1. PbCdS₂ (#12): PET-OMat-S (machine-learned potential) cell volume V 575.7 Å³, number of formula units Z 6
2. ZnHgMgTe₃ (#44): r²SCAN cell volume V 390.2 Å³, number of formula units Z 2, volume per atom 32.52 Å³
3. ZnYNS (#166): PET-OMAD-S+D3(BJ) (machine-learned potential) cell volume V (hexagonal axes) 387.7 Å³, number of atoms in the cell 24, volume per atom 16.16 Å³
4. SiGe (#160): GFN1-xTB (tight binding) cell volume V (hexagonal axes) 553.7 Å³, number of formula units Z 12
5. AlWNbC (#186): GGA-PBEsol cell volume V (Z = 2) 109.2 Å³
6. TlNa₂PS₄ (#121): GGA-PBEsol cell volume V 387.3 Å³, number of formula units Z 2
7. In4P2AsSb (Pmm2): GGA-PBEsol cell volume V 226.0 Å³, number of formula units Z 1
8. NbBiK₂O₆ (#225): GGA-PBE cell volume V (40 atoms) 561.2 Å³
9. SnSi₁₁ (#115): PET-OMat-S (machine-learned potential) cell volume V (Z = 1) 257.9 Å³
10. CoI₆ (#88): r2SCAN+U cell volume V (28 atoms) 3150 Å³
11. Ti₆C₂N (#136): r²SCAN cell volume V (18 atoms) 230.9 Å³
12. Mo₂Ta₂C₃ (#12): PET-OMat-S (machine-learned potential) cell volume V 167.8 Å³, number of formula units Z 2
13. Zn2AsI (P3m1): PBE+D3(BJ) cell volume V (4 atoms) 108.3 Å³
14. YCaLiS₃ (#12): r²SCAN cell volume V 509.3 Å³, number of formula units Z 4
15. Cs2GeF6 (Fm-3m): PET-MAD-S 1.6 (machine-learned potential) cell volume V (36 atoms) 723.2 Å³
16. W₄Zn₄Na₂SiO₁₆F₆ (#2): r2SCANh cell volume V 750.4 Å³, number of atoms in the cell 66
17. Ti2FePtCo2Al2 (P-4m2): SevenNet-l3i5 (machine-learned potential) cell volume V (8 atoms) 104.8 Å³
18. BeCo₂FeSi₂ (#65): r²SCAN cell volume V 117.0 Å³, number of atoms in the cell 12
19. GeAsSe (Pnna): PET-OMat-S+D3(BJ) (machine-learned potential) cell volume V 606.1 Å³, number of atoms in the cell 24
20. Cu₂BiO₄ (#88): r²SCAN cell volume V 324.5 Å³, number of formula units Z 4
21. Ga₅N₃PAs (#44): r²SCAN cell volume V (Z = 2) 297.6 Å³
22. W2SeTe3 (P3m1): rev-vdW-DF2 cell volume V (6 atoms) 144.9 Å³, volume per atom 24.16 Å³
23. HfSrSiO₅ (#15): HSE cell volume V (Z = 4) 429.4 Å³
24. La5ZnPb3 (P63/mcm): PET-OMAD-S (machine-learned potential) cell volume V 552.0 Å³, number of atoms in the cell 18